Formula  Symmetry  Functional  Remark  Result
MgCoCr4O8  F-43m, #216  PBE+U  other calculations of this phase find no net moment  net magnetic moment per formula unit 9.00 μB
RhSn10Ge4SbO32  F222, #22  HSE06 hybrid DFT  -  net moment 0.00 μB per formula unit